Computed values

We ran r2SCAN on Ca2Fe2Ni15 in R-3m and found that its mean net atomic charge of Ca from Bader analysis is 1.36 e, its mean net atomic charge of Fe from Bader analysis is 0.46 e and its mean net atomic charge of Ni from Bader analysis is -0.24 e.
We ran r2SCAN on Ba3Ga8Sn3 in C2/m and found that its mean net atomic charge of Ba from Bader analysis is 1.19 e, its mean net atomic charge of Ga from Bader analysis is -0.28 e and its mean net atomic charge of Sn from Bader analysis is -0.44 e.
We ran r2SCAN on La5Ga2Ge5 in C2/m and found that its mean net atomic charge of La from Bader analysis is 1.39 e, its mean net atomic charge of Ga from Bader analysis is -0.47 e and its mean net atomic charge of Ge from Bader analysis is -1.20 e.
When Cl6Li2Re in R-3 is calculated with r2SCAN+rVV10, the mean net atomic charge of Li from Bader analysis is 0.91 e, the mean net atomic charge of Re from Bader analysis is 1.82 e and the mean net atomic charge of Cl from Bader analysis is -0.61 e.
We ran r2SCAN on GeNi2Yb in P6_3/mmc and found that its mean net atomic charge of Yb from Bader analysis is 1.42 e, its mean net atomic charge of Ni from Bader analysis is -0.53 e and its mean net atomic charge of Ge from Bader analysis is -0.36 e.
We ran r2SCAN on K3AcSb2O6 in P-3m1 and found that its mean net atomic charge of K from Bader analysis is 0.85 e, its mean net atomic charge of Ac from Bader analysis is 2.31 e, its mean net atomic charge of Sb from Bader analysis is 1.72 e and its mean net atomic charge of O from Bader analysis is -1.38 e.
When Cu2GaSe2Te in Cc is calculated with r2SCAN, the mean net atomic charge of Cu from Bader analysis is 0.37 e, the mean net atomic charge of Ga from Bader analysis is 0.94 e, the mean net atomic charge of Te from Bader analysis is -0.32 e and the mean net atomic charge of Se from Bader analysis is -0.68 e.
We ran r2SCAN on AgMoTeO6 in P-31c and found that its mean net atomic charge of Ag from Bader analysis is 0.83 e, its mean net atomic charge of Mo from Bader analysis is 2.62 e, its mean net atomic charge of Te from Bader analysis is 3.28 e and its mean net atomic charge of O from Bader analysis is -1.12 e.